With PBEsol+DMFT, we obtain for cubic IrCoGe₂ [Fm-3m] a Sommerfeld coefficient γ of 35.260 mJ/(mol K²).